## Th$_{2}$O$_{2}$SeS (P4mm)
HSE03 results
remark: doubtful: it includes the strain energy of another functional's geometry
enthalpy of mixing ΔH$_{mix}$ from the P4/nmm end members ThOSe and ThOS: 10.92 meV atom⁻¹